First-principles data

With r2SCAN, we obtain for NiRuIr₄ [#47] a Curie Weiss temperature of 24 K.
With r2SCAN, we obtain for Sc₄ZrAg [#123] a density of 4.56 g/cm³.
Calculations on Cs₂Br₂Cl₃F [#156] with PBEsol yield a mean electron effective mass of 1.12 electron masses.
Calculations on hexagonal Laves phase TaV₂ with r2SCAN yield a states at the Fermi level of 0.75 per eV per atom.
Calculations on La₂YSn₂ [#127] with r2SCAN yield a resistivity times mean free path along worst axis of 66.6 ×10⁻¹⁶ Ω m² and a spin polarisation of current of 31 %.
With r²SCAN+SOC, we obtain for holes in MoO₃ [#63] a highest power factor over relaxation time (300 K) of 32 ×10¹⁰ W/(m K² s), a highest power factor over relaxation time (600 K) of 62 ×10¹⁰ W/(m K² s) and a highest power factor over relaxation time (900 K) of 84 ×10¹⁰ W/(m K² s).
With r²SCAN+rVV10 with HSE06 band edges, we obtain for N on S's site in Ag2CdSnSe3S [Cm] (remark: further charges may be stable) a unpaired electrons (charge 0) of 1 and a unpaired electrons (charge -1) of 0.00.
Calculations on a Cl-for-C substitution (Cl_C) (site 1 of 4) in ordered Ta₀.₈₇₅Nb₀.₁₂₅C [#166] (12.5% Cl) with HSE06 yield a density of states within about 0.4 eV of the Fermi level of 0.249 states/eV per atom.
Calculations on CuMnTiS4 [Imma] with r²SCAN+SOC yield an orbital moments (spins along b, Cu) of 0.007 μB, an orbital moments (spins along b, Ti) of -0.004 μB, an orbital moments (spins along a, Cu) of 0.011 μB and an orbital moments (spins along a, Ti) of -0.005 μB.
Calculations on TlCaF₅ [#15] with r2SCAN yield a r2SCAN gap without the coupling of 4.04 eV.
Calculations on a Te vacancy defect (Vac_Te) in Ba₂GeTe₂Se₂ [#11] (site 2e at 0.61 0.25 0.91, in the growth that favours it most) with r²SCAN+rVV10 with HSE06 band edges (remark: further charges may be stable) yield a formation energy with Fermi level at valence band top (charge +2) of 1.04 eV, a formation energy with Fermi level at valence band top (charge +1) of 0.90 eV and a formation energy with Fermi level at valence band top (charge 0) of 1.03 eV.
With r²SCAN with HSE06 band edges, we obtain for a Sr vacancy defect (Vac_Sr) in Sr₆SnO₈ [#225] a unpaired electrons (charge +2) of 2, a unpaired electrons (charge +1) of 1, a unpaired electrons (charge 0) of 0.00, a unpaired electrons (charge -1) of 1 and a unpaired electrons (charge -2) of 0.00.
With PET-OMat-S (machine-learned potential), we obtain for ordered BeCd₂Se₀.₅Te₂.₅ [#156] a formation energy of -0.4 eV per atom.
Calculations on Ge(PO₄)F [#62] with HSE06 yield a calculated band gap of 5.5 eV.
With r2SCAN, we obtain for Na2Al2SiS6 [Cc] a distance to the next valence band of 0.01 eV.
Calculations on YSc₂N₃ [#71] with r2SCAN yield a rms displacement along one axis at 0 K (Y) of 0.032 Å, a rms displacement along one axis at 0 K (Sc) of 0.041 Å and a rms displacement along one axis at 0 K (N) of 0.055 Å.
Calculations on CdMoF₆ [#148] (on the lattice of ZnMoF6) with SevenNet-0 (machine-learned potential) (remark: without LO-TO splitting) yield a highest zone-center phonon frequency of 589 cm⁻¹.
Calculations on La₂CoPt₃As₄ [#115] with r2SCAN yield a bulk modulus of 127 GPa.
Calculations on interstitial Zn in Mg2ZnSeS2 [Cmc21] with the study of a defect in DD-RSH-CAM (with r²SCAN's lattice and size correction) yield a defect's donor level by DD-RSH-CAM, below the conduction-band bottom of 1.49 eV and a defect's deepest level by DD-RSH-CAM, from the nearer band edge of 2.00 eV.
With r²SCAN+SOC, we obtain for holes in Ba₂SrSeO₆ [#225] a Seebeck coefficient at 900 K (doping 1e+18 per cm³) of 870 μV/K, a Seebeck coefficient at 900 K (doping 1e+19 per cm³) of 671 μV/K, a Seebeck coefficient at 900 K (doping 1e+20 per cm³) of 473 μV/K and a Seebeck coefficient at 900 K (doping 1e+21 per cm³) of 274 μV/K.
Calculations on the (401) surface of Li3Ag2AuGa4Al2O12 [C2/m] with r2SCAN (remark: may be polar) yield a surface energy of 1.1 J/m².
With r2SCAN, we obtain for Hf₅MoFe₄ [#123] a field gradient Vzz (Mo) of 2.22 ×10²¹ V/m², a field gradient's asymmetry (Mo) of 0.00, a quadrupole coupling size (Mo) of 1.18 MHz and a highest NQR line (Mo) of 0.354 MHz.
With r²SCAN+D3(BJ), we obtain for ZrTa₃Si₄Te₄ [#107] (+2.4% biaxial strain in the (001) plane) a lowest optical phonon at the zone centre (negative if imaginary) of 70.34 cm⁻¹.
Calculations on a H interstitial (Hᵢ) in Ca₂Sb₂S₅ [#14] (in the growth that favours it most) with r²SCAN+rVV10 with HSE06 band edges yield a formation energy with Fermi level in mid gap of 1.45 eV.
With r2SCAN, we obtain for a neutral Al vacancy defect (Vac_Al) (site 2 of 3) in IrRh₄Al₅ [#123] (40-atom cell) a density of states within about 0.4 eV of the Fermi level of 0.193 states/eV per atom.
Calculations on Ni₃PaO₆ [#146] with r²SCAN+U yield an electrons per atom (filled shells, O 2p) of 4.9 and a band centre from the valence band top (filled shells, O 2p) of -3.09 eV.
With r2SCAN, we obtain for YPd₃Sb₂ [#12] an electrons per atom (filled shells, Y 4d) of 2.0, a band centre from the Fermi level (filled shells, Y 4d) of -2.62 eV, an electrons per atom (filled shells, Pd 4d) of 9.4, a band centre from the Fermi level (filled shells, Pd 4d) of -3.38 eV, an electrons per atom (filled shells, Sb 5s) of 1.5 and a band centre from the Fermi level (filled shells, Sb 5s) of -10.37 eV.
Calculations on α-AlO(OH) with the RPA on formation and cohesion (on r²SCAN's orbitals) yield a cohesive energy by the RPA of 5.16 eV per atom and a formation energy by the RPA of -2.55 eV per atom. Measurements on it find a formation enthalpy of -1000 kJ/mol, or -2.591 eV/atom (α, orthorhombic, 298.15 K).
With HSE06, we obtain for Ca₂MnO₄ [#64] a calculated least direct gap of 2.70 eV.
Calculations on LaCuTe₂ [#10] with r²SCAN+rVV10 yield a rms displacement along one axis at 298 K (La) of 0.098 Å, a rms displacement along one axis at 298 K (Cu) of 0.128 Å and a rms displacement along one axis at 298 K (Te) of 0.103 Å.
Calculations on Ba₃LaO₄ [#12] (-1.5% biaxial strain in the (001) plane) with r2SCAN yield a lattice constant a of 12.57 Å, a lattice constant b of 3.748 Å, a lattice constant c of 6.760 Å, a density of 6.524 g/cm³, a mean distance to the nearest neighbour of 2.574 Å and a shortest distance from La to its first shell of neighbours of 2.502 Å.
With r²SCAN+rVV10, we obtain for ZrSnCl₆ [#163] an electrons per atom (filled shells, Zr 4d) of 2.4, an electrons per atom (filled shells, Sn 5s) of 1.9, a band centre from the valence band top (filled shells, Sn 5s) of -4.27 eV, an electrons per atom (filled shells, Sn 5p) of 1.3, an electrons per atom (filled shells, Cl 3p) of 5.4 and a band centre from the valence band top (filled shells, Cl 3p) of -2.59 eV.